DFT results

Crystal	Symmetry	Case	Functional	Energy of formation [eV per atom]	experiment
α-sodium vanadium trioxide	-	-	optB86b-vdW	-2.4	formation enthalpy = -1147.7 kJ/mol, or -2.379 eV/atom (298 K)
Zr6Fe7	R-3m	-	r2SCAN	-0.1	-
In2AlP2Sb	P3m1	-	PBEsol	-0.2	-
Pd2VSe6	C2/m	-	r2SCAN+rVV10	-0.5	-
La4RhAg	F-43m	-	r2SCAN	-0.4	-
Cs3PbCd2F9	P-3m1	-	r2SCAN	-2.7	-
SrLu2O4	Pnma	-	r2SCAN	-3.6	-
Ba3HfS5	I4/mcm	-	r2SCAN+rVV10	-2.2	-
MgPb2SnSe2S2	Cm	1 + 1 superlattice	PBEsol	-0.7	-
In	P63/mmc	-	r2SCAN	0.0	-
La2Yb2Te5	C2/m	-	r2SCAN+rVV10	-1.8	-
C32H40N2S2	P-1	-	r2SCAN+rVV10	-0.1	-
KH	P63/mmc	-	r2SCAN	-0.3	KH (Fm-3m): formation enthalpy = -57.8 kJ/mol (298 K, standard heat of formation)
Ba3In2O5Cl2	I4/mmm	-	r2SCAN	-2.5	-
Ni2SbTe	P-6m2	-	r2SCAN	-0.2	-
Zr6AuSn	Pm-3	-	r2SCAN	-0.4	-
full-Heusler Ba2AuSb	-	-	PBEsol	-0.9	-
Pr3Zn11	Immm	-	r2SCAN	-0.4	-
Ti5Ru6Zn	Immm	-	r2SCAN	-0.7	-
LuRhH6	R-3m	-	r2SCAN	-0.4	-
Cd2GeSe4	I-42m	-	r2SCAN+rVV10	-0.5	-
Cd3Te2S	P3m1	-	r2SCAN+rVV10	-0.6	-
ordered In0.8Ga0.2As	R3m	-	PBEsol	-0.2	-
BaBe3O4	P-62c	-	r2SCAN	-2.9	-